Calculated properties

Compound; Symmetry; Functional; Unit cell volume [Å³]; Number of atoms in the cell
CsAg₂Br₃; #71; WC; 371.5; 12